DFT results

RbNb<sub>3</sub>O<sub>4</sub>F<sub>2</sub> [C2, No. 5] by r2SCAN => unit-cell volume (20 atoms) 321.6 Å³
K2GeAs2 [Ibam] by r2SCAN => unit cell volume (Z = 4) 617.6 Å³
Ti<sub>2</sub>MoSi<sub>2</sub> [C2/m, No. 12] by HSE06 => unit-cell volume (10 atoms) 146.4 Å³
MgZnPo<sub>2</sub> [I-42d, No. 122] by r²SCANh => unit cell volume 545.4 Å³, number of formula units Z 4
hexagonal RbCrCl<sub>3</sub> by PBE => unit cell volume 273.0 Å³, number of formula units Z 2, volume per atom 27.30 Å³
CoSbO<sub>4</sub> [I-4m2, No. 119] by PBE => unit cell volume (Z = 2) 143.5 Å³, volume per atom 11.96 Å³
Zr<sub>3</sub>NiGe<sub>2</sub> [Pnma, No. 62] by r2SCAN => cell volume V 439.4 Å³, number of formula units Z 4, volume per atom 18.31 Å³
D019 Ti<sub>3</sub>Sn [P6<sub>3</sub>/mmc, No. 194] by LDA => unit cell volume (Z = 2) 134.5 Å³, volume per atom 16.82 Å³
zero-dimensional perovskite Cs4PbBr6 [R-3c] by rev-vdW-DF2 => cell volume V (hexagonal axes, 66 atoms) 2780 Å³, volume per atom 42.12 Å³
Cs<sub>3</sub>Rb<sub>2</sub>NpO<sub>6</sub> [C2/m, No. 12] by r2SCAN => conventional cell volume (24 atoms) 531.1 Å³
LaPtNAs [P4/nmm, No. 129] by PBEsol => conventional cell volume 141.3 Å³, number of formula units Z 2, volume per atom 17.66 Å³
Ga<sub>3</sub>AlAs<sub>4</sub> [P3m1, No. 156] by PBEsol+D3 => cell volume 181.1 Å³, number of formula units Z 1